{"compound": "BGO (Bi4Ge3O12)", "method": "r2SCAN", "volume of the unit cell (76 atoms) [Å³]": 1172}
{"compound": "Sn2ZnCd3SSe5", "space_group": "P3m1", "method": "PBE", "volume of the unit cell [Å³]": 363.1, "number of formula units Z": 1}
{"compound": "Ca2MnGe2O7", "space_group": "P-421m", "method": "PBE+U", "volume of the unit cell [Å³]": 352.3, "number of atoms in the cell": 24}
{"compound": "Cs2FeO3", "space_group": "C2/c", "method": "r²SCAN+U", "volume of the unit cell [Å³]": 465.4, "number of formula units Z": 4, "volume per atom [Å³]": 19.39}
{"compound": "MnFe5Co", "space_group": "Cm", "method": "SevenNet-l3i5 (machine-learned potential)", "volume of the unit cell [Å³]": 159.4, "number of atoms in the cell": 14, "volume per atom [Å³]": 11.38}
{"compound": "MgFe3O4", "space_group": "Pm-3m", "method": "SevenNet-l3i5 (machine-learned potential)", "volume of the unit cell [Å³]": 80.50, "number of formula units Z": 1, "volume per atom [Å³]": 10.06}
{"compound": "In2Te4S", "space_group": "C2/m", "method": "rev-vdW-DF2", "volume of the unit cell [Å³]": 446.7, "number of formula units Z": 2, "volume per atom [Å³]": 31.90}
{"compound": "Mg2CrB6", "space_group": "P6/mmm", "method": "r2SCAN", "volume of the unit cell (9 atoms) [Å³]": 80.91}